YCo<sub>2</sub>In<sub>5</sub> in Immm by r²SCAN → V/N 21.0 Å^3/atom